Simulation summary

With HSE, we obtain for TiMoAl2 (No. 44) (remark: doubtful: the average over energy may be far from the value at the Fermi level itself, and can even change the other way) a mean density of states in a window of roughly ±0.2 eV centred on E_F of 0.455 states/eV per atom.
With r2SCAN+rVV10, we obtain for W(100)/ML SnSe (remark: the sheet didn't stay whole) a work of separation without relaxation of 4.38 J m-2, an interlayer distance of 1.80 angstrom, a WF of the contact of 4.20 eV and a vacuum level shift on adding the 2D layer of 0.358 eV.
With r²SCAN, we obtain for YMg3Ag2 (No. 191) a 450 nm reflectance of 60 %, a 550 nm reflectance of 59 %, a 633 nm reflectance of 61 % and a 650 nm reflectance of 62 %.
With r²SCAN, we obtain for LaRh3Sn2 (P6/mmm) a Fermi-level DOS including spin-orbit effects of 0.41 per eV per atom.
Calculations on AgBe3AlTe5 (No. 1) with a fit to the RPA's screening (on r2SCAN's bands) yield an inverse range of the dielectric screening of 1.19 Å⁻¹.
Calculations on Sr2AuSb (Fm-3m) with r2SCAN+rVV10 shifted to the HSE06 gap yield a direct absorption coefficient at 589 nm of 43 per μm and an ideal solar conversion efficiency of a 0.5 micron thick PV cell without phonon-assisted absorption of 25.4 %.
Calculations on MgGa2TeS6 (No. 15) with r²SCAN yield a shear modulus of elasticity of 27.0 GPa, a Young's modulus of 68.9 GPa, a Poisson's ratio of 0.28, a calculated density of 3.69 g/cm^3, a bulk modulus of 50.7 GPa and a universal anisotropy index A^U of 0.23.
With r2SCAN with spin–orbit coupling, we obtain for ScInSe2 (No. 160) (remark: The undoped crystal's own electrons and holes change the coefficient by 10 μV/K or more up to 10¹⁹ per cm³ at 300 K, up to 10¹⁹ at 600 K and up to 10²⁰ at 900 K, and the second set's often at heavier doping and lower temperature too. Those values, of which some even have their sign reversed, hang on the gap, and on giving electrons and holes the same relaxation time. r2SCAN usually makes a gap too narrow. HSE06 gives these bands a gap of 0.36 eV) an intrinsic a-axis thermopower at room temperature of -90 uV/K, an intrinsic a-axis thermopower at 600 K of -80 uV/K, an intrinsic a-axis thermopower at 900 K of -66 uV/K, an intrinsic c-axis thermopower at room temperature of 57 uV/K, an intrinsic c-axis thermopower at 600 K of 48 uV/K and an intrinsic c-axis thermopower at 900 K of 58 uV/K.
Calculations on Cu2ZnSnSe2S2 (No. 42) with r²SCAN (remark: without LO-TO splitting) yield a top zone-centre optical mode of 316 cm^-1.
Calculations on Cs2LiPuCl6 (Fm-3m) with r2SCAN+rVV10 yield an E above hull of 0.0 meV/atom, an atomisation energy per atom of 3.89 eV/atom, a calculated density of 4.17 g/cm^3 and a formation energy per atom including spin-orbit coupling of -2.409 eV/atom.
With r2SCAN+rVV10, we obtain for amorphous Si48Te52 (remark: a learned potential made the glass; this method failed its lab check; its conductivities tend to be low) an Allen–Feldman thermal conductivity κ_AF at room temperature of 0.142 W/m·K and a heat diffusivity at room temperature of 0.123 mm²/s.
With DFT-LDA, we obtain for BiGaO3 (No. 8) a theoretical bandgap energy of 1.91 eV.
Calculations on Ti4CuAl3 (No. 156) with HSE yield a mean density of states in a window of roughly ±0.2 eV centred on E_F of 0.560 states/eV per atom.
Calculations on ScV(PO4)2 (No. 12) (at 300 K) with r2SCAN+U yield a median mean free path of heat-carrying phonons of 39 nm, a median group velocity of heat-carrying phonons of 4.0 km/s and a median heat-carrier lifetime of 8.5 ps.
Calculations on Ga2TeSe (No. 164) (at 8 GPa) with DFT-LDA yield an average volume per atom of 22.5 Å3/atom.
With r2SCAN+rVV10 with HSE06 band edges, we obtain for a C substitutional on As in Rb2Mg5As4 (No. 63) (site 8g at 0.16 0.75 0.25, in the growth that favours it most) (remark: further charges may be stable) an E_form (E_F at midgap) of 2.29 eV.